* CdI2-type magnesium diiodide: diffusion Monte Carlo on cohesion (with LDA's fixed nodes, against r2SCAN+rVV10) correction by diffusion Monte Carlo to the cohesive energy -0.10 eV per atom